DFT-PBEsol gives SrRuO3 (SRO) (P4/mbm, no. 127) (remark: another spin order may be lower) a magnetic moment of 1.71 μB/formula unit.
DFT-r2SCAN predicts that MgNi3Si2 (P6_3/mmc, no. 194) has a net magnetisation per formula unit of 0.00 μB.
DFT-r2SCAN predicts that Mg2SbBO6 (Pnma) has a net magnetic moment of 0.00 μB per formula unit.
DFT-r2SCAN predicts that Ti5NbIr6 (Immm, no. 71) has a net magnetic moment of 0.00 μB per formula unit.
r2SCAN+rVV10 predicts that K3GdCl6 (R-3, no. 148) has a magnetic moment of 7.0 μB/formula unit.
DFT-r2SCAN gives KLa4Ti3NbO15 (P-3) a net moment per formula unit of 0.00 μB.
r2SCAN+D4 predicts that Hf2ZrO6 (P-31m, no. 162) has a magnetic moment of 0.00 μB/formula unit.
DFT-r2SCAN gives MnSiO4 (I41md) a magnetic moment per formula unit of 0.00 μB.
DFT-PBEsol predicts that CrWPt8Pd2 (Fmmm) (remark: another spin order may be lower) has a magnetic moment of 1.45 μB/formula unit.
DFT-r2SCAN predicts that TaMoN2 (P-6m2) has a total magnetic moment of 0.00 μB per formula unit.
DFT-r2SCAN gives LiLaBi2 (P4/nmm, no. 129) a magnetic moment per formula unit of 0.00 μB.
r2SCANh predicts that Y17Bi6AlO36 (P1, no. 1) has a total spin moment of 0.00 μB per formula unit.
r2SCAN+rVV10 predicts that Cu4SnO4 (Immm, no. 71) has a total spin moment of 0.00 μB/formula unit.
DFT-PBE predicts that Ti6CoCu (P-6m2, no. 187) has a magnetic moment per formula unit of 0.25 μB.
OFR2 gives Co2PtSiO4 (Fmm2) (remark: another spin order may be lower) a total spin moment per formula unit of 6.0 μB.
DFT-r2SCAN predicts that Y4B (Cmcm, no. 63) (remark: the magnetic order is undecided) has a total spin moment of 0.00 μB/formula unit.